First-principles data

formula  symmetry  functional  remark  net magnetization [μB per atom]
Pb3I2Br4  P-3m1, no. 164  r²SCAN+rVV10  -  0.0
RbAg(NO3)2  C2, no. 5  r2SCAN  -  0.0
CrMn intermetallic  Pm-3m, no. 221  r2SCAN  -  0.4
vanadium rhodium phosphide VRhP  Pnma, no. 62  PBE  -  0.0
Y2GeI2  R-3m, no. 166  PBE  -  0.0
TlBi2O4Br  P4/nmm, no. 129  r²SCAN+rVV10  the magnetic order is undecided  0.0
TbZr3NbGa3 intermetallic  C2/m, no. 12  PBE  4f moments left out  0.0
zirconium platinum antimonide ZrPtSb  F-43m, no. 216  PBE  -  0.0
NaTlHPO3  C2, no. 5  r²SCAN+rVV10  -  0.0
iron vanadium oxide Fe3VO6  C2/m, no. 12  r²SCAN+U  -  0.2
Li7TmPt2 intermetallic  R-3m, no. 166  r2SCAN  4f moments left out  0.0
Ba2H3I  P-3m1, no. 164  r2SCAN  -  0.0
cesium tantalum iodide Cs2Ta3I9  C2/m, no. 12  rev-vdW-DF2  -  0.0
Ca4CoO5  R-3m  r²SCAN+U  -  0.0
lanthanum indium carbide La3InC  Pm-3m, no. 221  r2SCAN  -  0.0
Ni5CuGaGe  Pmm2  r2SCAN  -  0.0
gallium vanadium molybdenum oxide GaVMo2O6  R3, no. 146  r²SCAN+U+rVV10  -  0.0
lithium zirconium telluride LiZr2Te3  R3m, no. 160  HSE06  -  0.0
HgBeSiS4  I-4  r²SCAN+rVV10  -  0.0
LaCu3PO  P4/nmm, no. 129  r²SCAN+rVV10  -  0.0
cesium cobalt iron oxide Cs3CoFeO5  Cmc21, no. 36  r²SCAN+U  -  0.0
barium palladium fluoride BaPdF4  Cmc21, no. 36  r²SCAN+rVV10  -  0.0
TiMo2Al intermetallic  Fm-3m, no. 225  r2SCAN  the magnetic order is undecided  0.2
calcium iron vanadium oxide CaFeVO5  P-1, no. 2  r2SCAN  -  0.0
MnSO4  Pmn21  HSE06  -  0.0
KH2Cl3  Imm2, no. 44  r²SCAN+rVV10  -  0.0
nickel antimonide NiSb2  Pnnm, no. 58  r2SCAN  -  0.0
AgAsS2  C2/c, no. 15  r2SCAN  -  0.0
Ba2La2Cu2HgSiO10  Fmm2, no. 42  r2SCAN  -  0.0
rubidium scandium molybdenum oxide RbScMo2O8  P-3m1, no. 164  r2SCAN  -  0.0
YMg2 Laves phase  -  r2SCAN  -  0.0
HoThAsSe  P4/mmm, no. 123  r2SCAN  4f moments left out  0.0